Computed values

monoclinic intermetallic Ba₆Sr₂Ca in P2₁/m, #11; DFT-r2SCAN; shear modulus: 6.7 GPa; Young's modulus: 16.5 GPa; Poisson ratio: 0.22; density: 3.12 g/cm³; hydrostatic bulk modulus: 10.0 GPa; universal anisotropy index: 0.26
rhombohedral La₂RhSi (lanthanum rhodium silicide) in R3m, #160; r²SCAN+rVV10; shear modulus: 11 GPa; Young's modulus: 30 GPa
orthorhombic LiV₂Cr₂Co₂B₁₂ in Immm, #71, without spin polarization; DFT-r2SCAN; shear modulus: 223 GPa; Young's modulus: 527 GPa
Zr2TiTe6 in C2/m; r²SCAN+rVV10; shear modulus: 19.6 GPa; Young's modulus: 47.6 GPa; Poisson ratio: 0.22; density: 6.18 g/cm³; hydrostatic bulk modulus: 25.7 GPa; universal anisotropy index: 1.2
hexagonal intermetallic ScHfPt₄Al₂ in P6̄m2, #187; DFT-r2SCAN; shear modulus: 62.1 GPa; Young's modulus: 167 GPa; Poisson ratio: 0.34; density: 12.9 g/cm³; hydrostatic bulk modulus: 179 GPa; universal anisotropy index: 0.10
monoclinic Y₆SbS₅ in C2/m, #12; DFT-r2SCAN; shear modulus: 48.8 GPa; Young's modulus: 124 GPa; Poisson ratio: 0.27; density: 5.00 g/cm³; hydrostatic bulk modulus: 89.6 GPa; universal anisotropy index: 1.6
RuCuSn4 in I4/mcm; DFT-r2SCAN; shear modulus: 41.4 GPa; Young's modulus: 109 GPa; Poisson ratio: 0.32; density: 8.78 g/cm³; hydrostatic bulk modulus: 101 GPa; universal anisotropy index: 1.4
C4H20MnN4Te2 in C2/c; r²SCAN+rVV10; shear modulus: 5.2 GPa; Young's modulus: 13.9 GPa; Poisson ratio: 0.33; density: 2.37 g/cm³; hydrostatic bulk modulus: 13.6 GPa; universal anisotropy index: 5.9
orthorhombic intermetallic FeNi₄Ga₆ in Immm, #71; DFT-r2SCAN; shear modulus: 68 GPa; Young's modulus: 177 GPa
tetragonal intermetallic Pd₂Pt₅Zn in I4/mmm, #139; DFT-r2SCAN; shear modulus: 72.3 GPa; Young's modulus: 196 GPa; Poisson ratio: 0.36; density: 17.5 g/cm³; hydrostatic bulk modulus: 231 GPa; universal anisotropy index: 0.58
orthorhombic intermetallic GdNiGa₄ in Cmcm, #63; DFT-r2SCAN; shear modulus: 53.2 GPa; Young's modulus: 135 GPa; Poisson ratio: 0.27; density: 8.06 g/cm³; hydrostatic bulk modulus: 95.3 GPa; universal anisotropy index: 0.24
LaRu3Ga2 in P6/mmm; DFT-r2SCAN; shear modulus: 63.3 GPa; Young's modulus: 167 GPa; Poisson ratio: 0.32; density: 9.12 g/cm³; hydrostatic bulk modulus: 153 GPa; universal anisotropy index: 0.04